First-principles data

When rhombohedral ZnHfO3 [R-3c, #167] is calculated with the Bethe-Salpeter equation (on r²SCAN's bands), the Eb^BSE (lowest singlet exciton) is 0.248 eV, the f_osc (first bright exciton, optimal polarization) is 2.5 per nm³, the total oscillator strength of the first bright excitonic transition is 1.65 per nm³, the energy of the first non-dark singlet exciton relative to the lowest singlet is 0.000 meV and the energy of the first bright exciton relative to the lowest singlet exciton is 0.000 meV.
We ran the Bethe-Salpeter equation (on r²SCAN's bands) on triclinic In2Sb(PF6)2Cl3 [P1, #1] (gap: G0W0) and found that its Eb^BSE (lowest singlet exciton) is 1.715 eV, its energy of the first bright exciton relative to the lowest singlet exciton is 441 meV, its energy of the first non-dark singlet exciton relative to the lowest singlet is 0.000 meV, its total oscillator strength of the first bright excitonic transition is 0.53 per nm³, its f_osc (first bright exciton, optimal polarization) is 1.6 per nm³ and its exciton singlet–triplet splitting is 1015.9 meV.